DFT results

Within r2SCAN with spin–orbit coupling, hole transport in X2-LSO (#15) is found to have a Seebeck coefficient at 900 K and a carrier concentration of 1e+18 cm⁻³ of 769 μV K⁻¹, a Seebeck coefficient at 900 K and a carrier concentration of 1e+19 cm⁻³ of 571 μV K⁻¹, a Seebeck coefficient at 900 K and a carrier concentration of 1e+20 cm⁻³ of 372 μV K⁻¹ and a Seebeck coefficient at 900 K and a carrier concentration of 1e+21 cm⁻³ of 165 μV K⁻¹. N-type carriers in Bi2Se2S (#71) was studied in HSE06 with spin–orbit coupling, where its Seebeck coefficient at 900 K and a carrier concentration of 1e+18 cm⁻³ equals -64 μV K⁻¹, its Seebeck coefficient at 900 K and a carrier concentration of 1e+19 cm⁻³ equals -110 μV K⁻¹ and its Seebeck coefficient at 900 K and a carrier concentration of 1e+20 cm⁻³ equals -166 μV K⁻¹. Within r2SCAN with spin–orbit coupling, n-type carriers in 6H-perovskite Ba3CaSb2O9 is found to have a Seebeck coefficient at 900 K and a carrier concentration of 1e+18 cm⁻³ of -538 μV K⁻¹, a Seebeck coefficient at 900 K and a carrier concentration of 1e+19 cm⁻³ of -342 μV K⁻¹ and a Seebeck coefficient at 900 K and a carrier concentration of 1e+20 cm⁻³ of -158 μV K⁻¹. Within HSE06 with spin–orbit coupling, n-type carriers in wollastonite-1A (calcium metasilicate) is found to have a Seebeck coefficient at 900 K and a carrier concentration of 1e+18 cm⁻³ of -545 μV K⁻¹, a Seebeck coefficient at 900 K and a carrier concentration of 1e+19 cm⁻³ of -348 μV K⁻¹ and a Seebeck coefficient at 900 K and a carrier concentration of 1e+20 cm⁻³ of -165 μV K⁻¹. N-type carriers in MgHfN2 (#141) was studied in r2SCAN with spin–orbit coupling, where its Seebeck coefficient at 900 K and a carrier concentration of 1e+18 cm⁻³ equals -509 μV K⁻¹, its Seebeck coefficient at 900 K and a carrier concentration of 1e+19 cm⁻³ equals -315 μV K⁻¹ and its Seebeck coefficient at 900 K and a carrier concentration of 1e+20 cm⁻³ equals -138 μV K⁻¹. Within HSE06 with spin–orbit coupling, holes in Ag2CuTaTe4 (P-42m) is found to have a Seebeck coefficient at 900 K and a carrier concentration of 1e+18 cm⁻³ of 630 μV K⁻¹, a Seebeck coefficient at 900 K and a carrier concentration of 1e+19 cm⁻³ of 433 μV K⁻¹, a Seebeck coefficient at 900 K and a carrier concentration of 1e+20 cm⁻³ of 247 μV K⁻¹ and a Seebeck coefficient at 900 K and a carrier concentration of 1e+21 cm⁻³ of 98 μV K⁻¹. Hole transport in Ge2As2Te5 (#164) was studied in r2SCAN with spin–orbit coupling (remark: The undoped crystal's own electrons and holes change the coefficient by 10 μV/K or more up to 10¹⁸ per cm³ at 300 K, up to 10¹⁹ at 600 K and up to 10²⁰ at 900 K, and the second set's often at heavier doping and lower temperature too. Those values hang on the gap, and on giving electrons and holes the same relaxation time. r2SCAN usually makes a gap too narrow. HSE06 gives these bands a gap of 0.37 eV), where its Seebeck coefficient at 900 K and a carrier concentration of 1e+18 cm⁻³ equals 0 μV K⁻¹, its Seebeck coefficient at 900 K and a carrier concentration of 1e+19 cm⁻³ equals 27 μV K⁻¹, its Seebeck coefficient at 900 K and a carrier concentration of 1e+20 cm⁻³ equals 179 μV K⁻¹ and its Seebeck coefficient at 900 K and a carrier concentration of 1e+21 cm⁻³ equals 104 μV K⁻¹. Within HSE06 with spin–orbit coupling, holes in LiBa2Si3 (Fddd) is found to have a Seebeck coefficient at 900 K and a carrier concentration of 1e+20 cm⁻³ of 146 μV K⁻¹ and a Seebeck coefficient at 900 K and a carrier concentration of 1e+21 cm⁻³ of 103 μV K⁻¹.